At the DFT (PBEsol) level, FeCoPtNi [Pmmm, no. 47] shows a cell volume of 47.64 Å³ and a number of formula units Z of 1.